Holes in Ba3In2O5Cl2 (space group I4/mmm) was studied in HSE06 with spin–orbit coupling, where its maximum power factor divided by relaxation time at 300 K equals 9.1 ×10¹⁰ W/(m K² s), its maximum power factor divided by relaxation time at 600 K equals 18 ×10¹⁰ W/(m K² s) and its maximum power factor divided by relaxation time at 900 K equals 25 ×10¹⁰ W/(m K² s). Within r2SCAN with spin–orbit coupling, n-type carriers in MgZnTe2 (space group P-4m2, No. 115) is found to have a maximum power factor divided by relaxation time at 300 K of 4.1 ×10¹⁰ W/(m K² s), a maximum power factor divided by relaxation time at 600 K of 15 ×10¹⁰ W/(m K² s) and a maximum power factor divided by relaxation time at 900 K of 36 ×10¹⁰ W/(m K² s). Within HSE06 with spin–orbit coupling, positive charge carriers (holes) in HgCdS2 (space group Pmn21, No. 31) is found to have a highest power factor normalised by the relaxation time at 300 K with a Seebeck coefficient of magnitude no less than 100 microvolts per K of 8.9 ×10¹⁰ W/(m K² s). Within r2SCAN with spin–orbit coupling, electrons in Ba3Mo2O9 (space group R-3c) (remark: The electrons are so heavy that they may hop rather than move in bands, which the calculation assumes) is found to have a maximum power factor divided by relaxation time at 300 K of 8.2 ×10¹⁰ W/(m K² s), a maximum power factor divided by relaxation time at 600 K of 7.7 ×10¹⁰ W/(m K² s) and a maximum power factor divided by relaxation time at 900 K of 7.9 ×10¹⁰ W/(m K² s). Positive charge carriers (holes) in MgHgSeS (space group R3m, No. 160) was studied in r2SCAN with spin–orbit coupling (remark: The undoped crystal's own electrons and holes change the coefficient by 10 μV/K or more up to 10¹⁸ per cm³ at 900 K, and the second set's often at heavier doping and lower temperature too. Those values hang on the gap, and on giving electrons and holes the same relaxation time. r2SCAN usually makes a gap too narrow. HSE06 gives these bands a gap of 1.12 eV), where its highest power factor normalised by the relaxation time at 300 K with a Seebeck coefficient of magnitude no less than 100 microvolts per K equals 5.7 ×10¹⁰ W/(m K² s). N-type carriers in GeTe (space group Pnma, No. 62) was studied in r2SCAN with spin–orbit coupling (remark: The undoped crystal's own electrons and holes change the coefficient by 10 μV/K or more up to 10¹⁹ per cm³ at 600 K and up to 10¹⁹ at 900 K, and the second set's often at heavier doping and lower temperature too. Those values hang on the gap, and on giving electrons and holes the same relaxation time. r2SCAN usually makes a gap too narrow. HSE06 gives these bands a gap of 0.48 eV), where its maximum power factor divided by relaxation time at 300 K equals 9.9 ×10¹⁰ W/(m K² s), its maximum power factor divided by relaxation time at 600 K equals 27 ×10¹⁰ W/(m K² s) and its maximum power factor divided by relaxation time at 900 K equals 52 ×10¹⁰ W/(m K² s). Within r2SCAN with spin–orbit coupling, n-type carriers in Cu2MoSe4 (space group I-42m, No. 121) (remark: The undoped crystal's own electrons and holes change the coefficient by 10 μV/K or more up to 10¹⁹ per cm³ at 900 K, and the second set's often at heavier doping and lower temperature too. Those values hang on the gap, and on giving electrons and holes the same relaxation time. r2SCAN usually makes a gap too narrow. HSE06 gives these bands a gap of 1.51 eV) is found to have a maximum power factor divided by relaxation time at 300 K of 13 ×10¹⁰ W/(m K² s), a maximum power factor divided by relaxation time at 600 K of 28 ×10¹⁰ W/(m K² s) and a maximum power factor divided by relaxation time at 900 K of 34 ×10¹⁰ W/(m K² s). Positive charge carriers (holes) in BiCuOSe (space group P4/nmm, No. 129) was studied in HSE06 with spin–orbit coupling, where its maximum power factor divided by relaxation time at 300 K equals 35 ×10¹⁰ W/(m K² s), its maximum power factor divided by relaxation time at 600 K equals 56 ×10¹⁰ W/(m K² s) and its maximum power factor divided by relaxation time at 900 K equals 70 ×10¹⁰ W/(m K² s). Within r2SCAN with spin–orbit coupling, n-type carriers in tetragonal CsAuCl3 perovskite (remark: The undoped crystal's own electrons and holes change the coefficient by 10 μV/K or more up to 10¹⁸ per cm³ at 600 K and up to 10¹⁹ at 900 K, and the second set's often at heavier doping and lower temperature too. Those values hang on the gap, and on giving electrons and holes the same relaxation time. r2SCAN usually makes a gap too narrow. HSE06 gives these bands a gap of 0.94 eV) is found to have a maximum power factor divided by relaxation time at 300 K of 21 ×10¹⁰ W/(m K² s), a maximum power factor divided by relaxation time at 600 K of 36 ×10¹⁰ W/(m K² s) and a maximum power factor divided by relaxation time at 900 K of 47 ×10¹⁰ W/(m K² s). Holes in AgHg2AlS4 (space group I-42m) was studied in HSE06 with spin–orbit coupling, where its maximum power factor divided by relaxation time at 300 K equals 30 ×10¹⁰ W/(m K² s), its maximum power factor divided by relaxation time at 600 K equals 50 ×10¹⁰ W/(m K² s) and its maximum power factor divided by relaxation time at 900 K equals 60 ×10¹⁰ W/(m K² s). Electrons in BaLaGaO4 (space group P212121) was studied in r2SCAN with spin–orbit coupling, where its maximum power factor divided by relaxation time at 300 K equals 8.7 ×10¹⁰ W/(m K² s), its maximum power factor divided by relaxation time at 600 K equals 19 ×10¹⁰ W/(m K² s) and its maximum power factor divided by relaxation time at 900 K equals 23 ×10¹⁰ W/(m K² s). Within HSE06 with spin–orbit coupling, positive charge carriers (holes) in KPb2Br5 (space group I4/mcm, No. 140) is found to have a maximum power factor divided by relaxation time at 300 K of 18 ×10¹⁰ W/(m K² s), a maximum power factor divided by relaxation time at 600 K of 29 ×10¹⁰ W/(m K² s) and a maximum power factor divided by relaxation time at 900 K of 32 ×10¹⁰ W/(m K² s).